## tetragonal zirconium trialuminide
SevenNet-0 (machine-learned potential) results
cell volume V: 279.7 Å³
number of formula units Z: 4

## VSrLiF₆ (P-31c)
r²SCAN+U results
unit cell volume: 244.8 Å³
number of formula units Z: 2

## Ti₃SrBa₂O₉ (Cmmm)
MACE-MPA-0+D3(BJ) (machine-learned potential) results
cell volume V (30 atoms): 377.5 Å³

## AuPdPt₄ (P4/mmm)
r2SCAN results
volume of the conventional unit cell (6 atoms): 93.60 Å³
volume per atom: 15.60 Å³

## Pd3AgCu2 (P-3m1)
EAM (force field) results
cell volume: 85.89 Å³
number of atoms in the cell: 6

## Mn3MoO6 (R3)
r2SCAN results
cell volume (hexagonal axes): 331.8 Å³
number of atoms in the cell: 30

## Y2InGaS6 (P-6m2)
revTPSS results
unit cell volume: 238.7 Å³
number of formula units Z: 1

## Bi₂S₂Se (Immm)
PBEsol results
cell volume V (10 atoms): 294.4 Å³

## ZnAg₂AsSe₄ (I-4)
PBEsol results
unit cell volume (Z = 2): 398.9 Å³

## In3GaAl4As8 (P-42m)
r2SCAN results
unit cell volume (16 atoms): 396.8 Å³

## In₂ScYN₄ (P2/m)
vdW-DF-C09 results
unit-cell volume: 102.6 Å³
number of formula units Z: 1

## rock-salt GaTe (Fm-3m)
PBEsol results
volume of the conventional unit cell (Z = 4): 195.6 Å³

## SnPbI₄ (R-3m)
r²SCAN+rVV10 results
unit cell volume (hexagonal axes, 18 atoms): 748.8 Å³

## RuCoTi₂Si₂ (R3m)
r2SCAN results
volume of the conventional unit cell (hexagonal axes, Z = 3): 278.3 Å³

## B2NP (P-4m2)
RPBE results
conventional cell volume (4 atoms): 35.69 Å³

## wurtzite MgTe (P63mc)
LDA results
unit cell volume (Z = 2): 129.3 Å³